Computed values

We ran DFT-PBEsol on SnGe6Si (space group P3m1) and found that its volume of the unit cell is 190.4 Å³, its number of formula units Z is 1 and its volume per atom is 23.80 Å³. When Nb3WB4 (niobium tungsten boride) (space group Cm) is calculated with DFT-PBEsol, the volume of the unit cell is 174.9 Å³ and the number of formula units Z is 2. We ran DFT (r2SCAN) on silicon (space group Ia-3) and found that its volume of the unit cell (16 atoms) is 293.9 Å³ and its volume per atom is 18.37 Å³. We ran DFT (LDA) on BaSr2Ag3O6 (barium strontium silver oxide) (space group C2/m) and found that its volume of the unit cell is 353.9 Å³, its number of formula units Z is 2 and its volume per atom is 14.74 Å³. When PrZrO2N (space group P21/c) is calculated with hybrid DFT (HSE06), the volume of the unit cell (20 atoms) is 276.4 Å³. When BiTaO4 (space group Cmmm) is calculated with DFT-PBEsol, the volume of the unit cell is 169.2 Å³ and the number of formula units Z is 2. We ran revTPSS on alpha-Zr (space group P63/mmc) and found that its volume of the unit cell is 45.74 Å³ and its number of atoms in the cell is 2. We ran DFT (r2SCAN) on BaNbNO2 (space group P4mm) and found that its volume of the unit cell (Z = 1) is 73.14 Å³ and its volume per atom is 14.63 Å³. When FeNi2 intermetallic (space group Cmmm) is calculated with PET-OMat-S (machine-learned potential), the volume of the unit cell is 133.1 Å³ and the number of formula units Z is 4. We ran PBE0 on ZnInAlO4 (zinc indium aluminum oxide) (space group Cmcm) and found that its volume of the unit cell is 322.0 Å³ and its number of formula units Z is 4. We ran r2SCAN+rVV10 on Bi2Mg8Te5 (bismuth magnesium telluride) (space group P3m1) and found that its volume of the unit cell is 493.4 Å³ and its number of formula units Z is 1. When LiAuSb2 (lithium gold antimonide) (space group C2/m) is calculated with optB88-vdW, the volume of the unit cell is 180.5 Å³, the number of formula units Z is 2 and the volume per atom is 22.57 Å³. We ran PET-OMAD-S (machine-learned potential) on LaTaNbCu2 (space group I-4m2) and found that its volume of the unit cell (10 atoms) is 189.8 Å³. We ran DFT-PBE on ZrTaNb5N7 (zirconium tantalum niobium nitride) (space group Cm) and found that its volume of the unit cell is 310.8 Å³ and its number of formula units Z is 2. When Ni2(PO4)F (space group P2_1/c) is calculated with r2SCAN+U, the volume of the unit cell (64 atoms) is 688.6 Å³. When Tl2PbSnS4 (thallium lead tin sulfide) (space group Cc) is calculated with r2SCAN+rVV10, the volume of the unit cell is 862.4 Å³, the number of atoms in the cell is 32 and the volume per atom is 26.95 Å³.